Calculated properties

r²SCAN+rVV10 predicts that Ba3AuBi3 in Imm2 has a plasma frequency of 0.82 eV, an rms band velocity at the Fermi level of 3.17 ×10⁵ m/s, a ρ·λ of 278 ×10⁻¹⁶ Ω m², a minimum unscreened plasma frequency of 0.46 eV, a maximum plasma frequency of 1.10 eV and a ρ × λ (best axis) of 163 ×10⁻¹⁶ Ω m². MS1 predicts that Co3N in P6322 (-2.25% biaxial strain in the (11-20) plane, other dimensions held) has a density of states within about 0.2 eV of the Fermi energy of 0.515 states/eV per atom, a spin polarization near the Fermi level of 0.15 % and a largest atomic spin magnetic moment of 1.072 Bohr magnetons. r²SCAN+U and HSE06 gives MoIn₂SbO₈ in No. 65 a wavenumber of the highest-lying longitudinal polar phonon of 833 cm^-1. r²SCAN+rVV10 predicts that C₁₇H₁₅BrO₂S in No. 2 has a calculated E_g (direct) of 2.93 eV. r²SCAN predicts that BiSc₃Te₂ in No. 71 has a density of states within about 0.2 eV of the Fermi energy of 0.643 states/eV per atom. r²SCAN+rVV10 gives Cu3TaTe2S2 in Cmm2 a shear modulus of elasticity of 27 GPa and an elastic modulus of 67 GPa. r²SCAN+rVV10 with HSE06 band edges predicts that Pnma Cs2S(100) on I-42d CuGaSe2(103) has a VBM of Cs₂S relative to CuGaSe₂ of 0.742 eV and a CBM of Cs₂S relative to CuGaSe₂ of 2.60 eV. r²SCAN predicts that Pt₆Ni₂Mo in No. 12 has an imaginary part of the interband dielectric function at 3 eV of 16 and an imaginary part of the interband dielectric function at 5 eV of 6.3. r²SCAN predicts that Pd₆ZrTe in No. 123 has a reflectance at a wavelength of 450 nm of 54 %, a reflectance at a wavelength of 550 nm of 54 %, a reflectance at a wavelength of 633 nm of 52 % and a reflectance at a wavelength of 650 nm of 51 %. r²SCAN predicts that Pt₁₂Y₃Sb in No. 123 has an interband ε_2 averaged over 800–2500 nm of 33. HSE06 gives an interstitial F atom (Fᵢ) in monoclinic ZrO₂ in No. 14 (remark: the host may rearrange around F_i(0); F_i can rearrange into a lower defect) a (0/-) defect level above the top of the valence band of 1.30 eV and a (0/-) defect level below the bottom of the conduction band of 3.91 eV. r²SCAN predicts that Sc2Ti2SbAs in I4mm has a volume scaling exponent of the magnetic moment of 2.04 and a hydrostatic bulk modulus of 100 GPa.